Simulation summary

In<sub>4</sub>N<sub>3</sub>P in #6 by PET-OMat-S (machine-learned potential) → volume 18.4 Å³ per atom
a-SiBO<sub>x</sub> (Si:B = 70:30) by r2SCAN with HSE06's shift (remark: a learned potential made the glass) → theoretical Tauc gap 8.36 eV, refractive index at 633 nm 1.465
F-43m InSb(100) on F-43m CdTe(100), fit 2 by r2SCAN+rVV10 with HSE06 band edges → valence offset (film less substrate) 0.45 eV; vs experiment: the interface of InSb with CdTe: valence band offset 0.87 eV (in size, (100) face, room temperature deposit, not ordered, abrupt interface, soft X-ray photoemission)
AgVF<sub>6</sub> in #12, holes by r2SCAN + spin-orbit coupling (remark: The undoped crystal's own electrons and holes change the coefficient by 10 μV/K or more up to 10¹⁹ per cm³ at 900 K, and the second set's often at heavier doping and lower temperature too. Those values hang on the gap, and on giving electrons and holes the same relaxation time. r2SCAN usually makes a gap too narrow. HSE06 gives these bands a gap of 2.10 eV) → Seebeck coefficient at 900 K (doping 1e+18 per cm³) 544 μV/K, Seebeck coefficient at 900 K (doping 1e+19 per cm³) 592 μV/K, Seebeck coefficient at 900 K (doping 1e+20 per cm³) 449 μV/K, Seebeck coefficient at 900 K (doping 1e+21 per cm³) 254 μV/K
CuGeAsSe in #31 by r²SCAN → volume 21.8 Å³ per atom
Ag<sub>4</sub>Au<sub>3</sub>In<sub>2</sub> in #12 by r²SCAN → bulk modulus 107 GPa
Zr<sub>6</sub>Mn<sub>2</sub>Au in #71 by r2SCAN + spin-orbit coupling → spin magnetisation 0.13 T
Cu<sub>3</sub>In<sub>4</sub> in #166 by GGA-PBEsol → lowest optical phonon at the zone centre (negative if imaginary) 43.05 cm⁻¹